Computed values

r²SCAN run on La2Mg3Ni2Ga (Cm) finished: single-crystal elastic constant C46 = 5.3 GPa
r²SCAN run on InZnAg4 (C2/m, no. 12) finished: single-crystal elastic constant C44 = 48.6 GPa, single-crystal elastic constant C55 = 37.9 GPa, single-crystal elastic constant C66 = 14.4 GPa, single-crystal elastic constant C15 = 13.5 GPa, single-crystal elastic constant C25 = 14.3 GPa, single-crystal elastic constant C35 = -24.5 GPa
r2SCAN+rVV10 run on C8H12Li2N2O13 (P21/m, no. 11) finished: single-crystal elastic constant C11 = 30.5 GPa, single-crystal elastic constant C12 = 18.1 GPa, single-crystal elastic constant C13 = 25.2 GPa, single-crystal elastic constant C22 = 88.5 GPa, single-crystal elastic constant C23 = 42.6 GPa, single-crystal elastic constant C33 = 65.1 GPa
r2SCAN+rVV10 run on C14H38N4NiO10 (P-1, no. 2) finished: single-crystal elastic constant C24 = 2.3 GPa, single-crystal elastic constant C25 = 2.8 GPa, single-crystal elastic constant C26 = 6.9 GPa, single-crystal elastic constant C34 = 2.5 GPa, single-crystal elastic constant C35 = 1.5 GPa, single-crystal elastic constant C36 = 2.9 GPa
r2SCAN+rVV10 run on C20H12Cl4N2O2 (P-1, no. 2) finished: single-crystal elastic constant C24 = 1.8 GPa, single-crystal elastic constant C25 = -0.5 GPa, single-crystal elastic constant C26 = 0.2 GPa, single-crystal elastic constant C34 = 4.7 GPa, single-crystal elastic constant C35 = -17.8 GPa, single-crystal elastic constant C36 = -3.1 GPa
r²SCAN run on κ-gallium(III) oxide (Pna21, no. 33) finished: single-crystal elastic constant C44 = 78.4 GPa, single-crystal elastic constant C55 = 52.1 GPa, single-crystal elastic constant C66 = 98.6 GPa
r2SCAN+rVV10 run on CH5ClNO3PZn (P21/c, no. 14) finished: single-crystal elastic constant C46 = -0.5 GPa
r²SCAN run on Ti10Ge3As3 (P-62m) finished: single-crystal elastic constant C11 = 240 GPa, single-crystal elastic constant C12 = 133 GPa, single-crystal elastic constant C13 = 52.5 GPa, single-crystal elastic constant C33 = 286 GPa, single-crystal elastic constant C44 = 54.9 GPa
r2SCAN+rVV10 run on Mg2Rb3Cl7 (I4/mmm, no. 139) finished: single-crystal elastic constant C11 = 57.6 GPa, single-crystal elastic constant C12 = 15.7 GPa, single-crystal elastic constant C13 = 17.0 GPa, single-crystal elastic constant C33 = 55.4 GPa, single-crystal elastic constant C44 = 8.1 GPa, single-crystal elastic constant C66 = 19.1 GPa
r2SCAN+rVV10 run on LiH2F3 (Pnma, no. 62) finished: single-crystal elastic constant C11 = 90.5 GPa, single-crystal elastic constant C12 = 16.5 GPa, single-crystal elastic constant C13 = 14.7 GPa, single-crystal elastic constant C22 = 64.6 GPa, single-crystal elastic constant C23 = 18.4 GPa, single-crystal elastic constant C33 = 79.3 GPa
r²SCAN run on AlPt7Ca2As3 (I-4m2, no. 119) finished: single-crystal elastic constant C11 = 202 GPa, single-crystal elastic constant C12 = 106 GPa, single-crystal elastic constant C13 = 122 GPa, single-crystal elastic constant C33 = 215 GPa, single-crystal elastic constant C44 = 51.3 GPa, single-crystal elastic constant C66 = 34.2 GPa
r²SCAN run on Zn2La3Sr (P4/mmm, no. 123) finished: single-crystal elastic constant C11 = 56.1 GPa, single-crystal elastic constant C12 = 23.5 GPa, single-crystal elastic constant C13 = 19.9 GPa, single-crystal elastic constant C33 = 36.7 GPa, single-crystal elastic constant C44 = 17.7 GPa, single-crystal elastic constant C66 = 23.4 GPa
r²SCAN run on Cu3Ag (C2/m) finished: single-crystal elastic constant C11 = 199 GPa, single-crystal elastic constant C12 = 129 GPa, single-crystal elastic constant C13 = 100 GPa, single-crystal elastic constant C22 = 168 GPa, single-crystal elastic constant C23 = 133 GPa, single-crystal elastic constant C33 = 187 GPa
r²SCAN run on SrGeAs2O8 (C2/m, no. 12) finished: single-crystal elastic constant C46 = -14.9 GPa
r²SCAN run on GaAl2(PO4)3 (C2) finished: single-crystal elastic constant C44 = 42.3 GPa, single-crystal elastic constant C55 = 41.0 GPa, single-crystal elastic constant C66 = 24.7 GPa, single-crystal elastic constant C15 = -8.9 GPa, single-crystal elastic constant C25 = 11.9 GPa, single-crystal elastic constant C35 = -0.7 GPa
r2SCAN+rVV10 run on Sr2GeP2 (P21/c, no. 14) finished: single-crystal elastic constant C11 = 95.8 GPa, single-crystal elastic constant C12 = 27.1 GPa, single-crystal elastic constant C13 = 16.6 GPa, single-crystal elastic constant C22 = 84.4 GPa, single-crystal elastic constant C23 = 25.6 GPa, single-crystal elastic constant C33 = 110 GPa
r²SCAN run on Ca3SiO4Cl2 (P21/c) finished: single-crystal elastic constant C44 = 33.0 GPa, single-crystal elastic constant C55 = 29.0 GPa, single-crystal elastic constant C66 = 23.7 GPa, single-crystal elastic constant C15 = 1.9 GPa, single-crystal elastic constant C25 = 1.6 GPa, single-crystal elastic constant C35 = -9.0 GPa
r2SCAN+U run on Ni2ZnAgF8 (C2/m, no. 12) finished: single-crystal elastic constant C11 = 203 GPa, single-crystal elastic constant C12 = 32.2 GPa, single-crystal elastic constant C13 = 102 GPa, single-crystal elastic constant C22 = 177 GPa, single-crystal elastic constant C23 = 85.2 GPa, single-crystal elastic constant C33 = 181 GPa
r²SCAN run on MnMg2SrSe4 (Cmcm, no. 63) (remark: elastically unstable) finished: single-crystal elastic constant C44 = -3.5 GPa, single-crystal elastic constant C55 = 30.0 GPa, single-crystal elastic constant C66 = 31.3 GPa
r²SCAN run on ZrHf5C4 (C2/m, no. 12) finished: single-crystal elastic constant C11 = 358 GPa, single-crystal elastic constant C12 = 92.0 GPa, single-crystal elastic constant C13 = 98.7 GPa, single-crystal elastic constant C22 = 384 GPa, single-crystal elastic constant C23 = 89.7 GPa, single-crystal elastic constant C33 = 305 GPa
r²SCAN run on Ga3Ir2Ru (Cmmm, no. 65) finished: single-crystal elastic constant C44 = 94.8 GPa, single-crystal elastic constant C55 = 95.7 GPa, single-crystal elastic constant C66 = 114 GPa
r²SCAN run on Ca2Te2O7 (Cm, no. 8) (remark: elastically unstable) finished: single-crystal elastic constant C44 = 15.5 GPa, single-crystal elastic constant C55 = 52.3 GPa, single-crystal elastic constant C66 = 29.0 GPa, single-crystal elastic constant C15 = 19.1 GPa, single-crystal elastic constant C25 = 11.4 GPa, single-crystal elastic constant C35 = 5.6 GPa
r2SCAN+rVV10 run on SnBi2SrS6 (R3, no. 146) finished: single-crystal elastic constant C11 = 76.7 GPa, single-crystal elastic constant C12 = 60.8 GPa, single-crystal elastic constant C13 = 46.5 GPa, single-crystal elastic constant C33 = 72.0 GPa, single-crystal elastic constant C44 = 22.7 GPa, single-crystal elastic constant C14 = -7.0 GPa
r²SCAN run on GaMn4Ti (C2/m, no. 12) finished: single-crystal elastic constant C44 = 94.4 GPa, single-crystal elastic constant C55 = 61.9 GPa, single-crystal elastic constant C66 = 92.1 GPa, single-crystal elastic constant C15 = 32.3 GPa, single-crystal elastic constant C25 = -2.6 GPa, single-crystal elastic constant C35 = -49.9 GPa
r²SCAN run on calcium stannate (P21/c, no. 14) finished: single-crystal elastic constant C44 = 38.9 GPa, single-crystal elastic constant C55 = 77.1 GPa, single-crystal elastic constant C66 = 62.5 GPa, single-crystal elastic constant C15 = -9.9 GPa, single-crystal elastic constant C25 = -33.1 GPa, single-crystal elastic constant C35 = -13.3 GPa
r²SCAN run on AlIr4Mg2Si3 (P-4m2, no. 115) finished: single-crystal elastic constant C11 = 226 GPa, single-crystal elastic constant C12 = 148 GPa, single-crystal elastic constant C13 = 138 GPa, single-crystal elastic constant C33 = 287 GPa, single-crystal elastic constant C44 = 41.4 GPa, single-crystal elastic constant C66 = 106 GPa
r2SCAN+rVV10 run on C4H7N5O (P-1, no. 2) finished: single-crystal elastic constant C11 = 34.5 GPa, single-crystal elastic constant C12 = 18.9 GPa, single-crystal elastic constant C13 = 19.7 GPa, single-crystal elastic constant C22 = 40.2 GPa, single-crystal elastic constant C23 = 12.3 GPa, single-crystal elastic constant C33 = 33.1 GPa
r2SCAN+U run on HoCrO4 (I4122) finished: single-crystal elastic constant C11 = 245 GPa, single-crystal elastic constant C12 = 66.7 GPa, single-crystal elastic constant C13 = 94.5 GPa, single-crystal elastic constant C33 = 331 GPa, single-crystal elastic constant C44 = 53.1 GPa, single-crystal elastic constant C66 = 18.6 GPa
r²SCAN run on Ag2PdAlF6 (P-1) finished: single-crystal elastic constant C45 = 5.2 GPa, single-crystal elastic constant C46 = -11.3 GPa, single-crystal elastic constant C56 = -3.7 GPa
r²SCAN run on Ti4Y2O11 (C2/c, no. 15) finished: single-crystal elastic constant C44 = 79.2 GPa, single-crystal elastic constant C55 = 76.2 GPa, single-crystal elastic constant C66 = 60.2 GPa, single-crystal elastic constant C15 = 25.1 GPa, single-crystal elastic constant C25 = -3.9 GPa, single-crystal elastic constant C35 = 3.9 GPa
r²SCAN run on Pd4Cu3 (C2/m) (remark: elastically unstable) finished: single-crystal elastic constant C46 = 27.9 GPa
r²SCAN run on La2B5 (C2/c, no. 15) finished: single-crystal elastic constant C11 = 196 GPa, single-crystal elastic constant C12 = 19.6 GPa, single-crystal elastic constant C13 = 79.2 GPa, single-crystal elastic constant C22 = 261 GPa, single-crystal elastic constant C23 = 34.6 GPa, single-crystal elastic constant C33 = 233 GPa